Simulation summary

Q: What does r²SCAN give for Sc6MgAg5 (space group Immm)?
A: The E_hull is 6 meV/atom, the cohesive energy Ec is 3.58 eV/atom, the Fermi-level density of states is 0.70 per eV per atom, the γ_band is 19.9 mJ/(mol K²) and the volumetric mass density is 5.67 g/cm3.

Task: estimate the r²SCAN result for Sc5Rh4Cu (space group P4/mmm).
Answer: E_hull 4 meV/atom, cohesive energy Ec 5.49 eV/atom, Fermi-level density of states 0.36 per eV per atom, γ_band 8.5 mJ/(mol K²) and volumetric mass density 6.98 g/cm3

Q: What does r²SCAN give for La2Au4AlSi3 (space group P-4m2)?
A: The E_hull is 10 meV/atom, the cohesive energy Ec is 4.65 eV/atom, the Fermi-level density of states is 0.31 per eV per atom, the γ_band is 7.4 mJ/(mol K²), the volumetric mass density is 9.86 g/cm3 and the E_form (SOC) is -0.770 eV/atom.

Task: estimate the r²SCAN result for YbP5 (space group P21).
Answer: E_hull 0.0 meV/atom, cohesive energy Ec 3.70 eV/atom, Fermi-level density of states 0.41 per eV per atom, γ_band 5.82 mJ/(mol K²), volumetric mass density 4.54 g/cm3 and E_form (SOC) -0.552 eV/atom